Computed values

Li3PS4 [I-42m]
functional: r²SCAN
volume of the unit cell (16 atoms): 312.6 Å³
volume per atom: 19.54 Å³

monoclinic Y4Ru2Te3 [C2/m]
functional: r²SCAN
cell volume (Z = 2): 482.8 Å³